First-principles data

Q: What does r2SCAN with HSE06 band edges give for nitrogen substituting for oxygen (NO) in YAP (YAlO3) (Wyckoff 8d, x = 0.21, y = 0.54, z = 0.71) (remark: further charges may be stable)?
A: The (3+/+) level relative to the valence band maximum is 1.38 eV, the (3+/+) level's depth below the conduction band minimum is 5.99 eV, the (+/0) level relative to the valence band maximum is 1.45 eV, the (+/0) level's depth below the conduction band minimum is 5.91 eV, the (0/-) level relative to the valence band maximum is 2.49 eV and the (0/-) level's depth below the conduction band minimum is 4.87 eV.